| Compound | Space group | Case | Method | Slab thickness between the outermost nuclei [Å] | Shortest interatomic distance [Å] |
|---|---|---|---|---|---|
| K2HfH6 | P-62m | (10-10) surface plane, 16.3 Å film | hybrid DFT (HSE06) | 14.36 | 1.939 |